Simulation summary

We ran r2SCAN+D3(BJ) on hexagonal SnWS4 (space group No. 187) and found that its lowest zone-centre optic mode frequency (negative when imaginary) is -27.09 1/cm.